Simulation summary

Crystal & Symmetry & Case & Functional & Remark & Result \\
\hline
NH4VP2O7 & P21/c & - & r²SCAN+U & - & μ_0M_s 0.15 T \\
ErNiP & P63/mmc, #194 & - & r2SCAN & - & ε2 at 3 eV excluding the intraband (Drude) term 6.1; ε2 at 5 eV excluding the intraband (Drude) term 8.8 \\
Rb2U3NbO12 & C2/m, #12 & - & r²SCAN+U & - & density of states effective mass for electrons 21 m0; effective density of states in the conduction band at room temperature 2.5e+21 per cm³; energy difference from the first conduction band to the next with the same spin 0.00 eV; density of states effective mass of holes 21 m0; VB effective density of states at room temperature 2.4e+21 per cm³; separation of the two highest valence bands in the VBM spin channel 0.98 eV \\
TiAgZnIn & P4mm & (110) surface, 6.3 Å film & r²SCAN+SOC & doubtful: it includes the strain energy of another functional's geometry & specific surface energy 1.2 J m-2 \\
SrTeF6 & C2/m, #12 & (100) slab, 13.4 Å film & PBEsol & - & specific surface energy 0.2 J m-2 \\
Ca2VO4(O2) & P21/c & - & r²SCAN+U & - & bulk elastic modulus 73 GPa \\
La2MgPd4Ga3 & P-4m2, #115 & - & r2SCAN & - & volume 20 Å³/atom \\
InGaPAs & P3m1, #156 & - & r²SCAN+D3(BJ) & - & volume 24 Å³/atom \\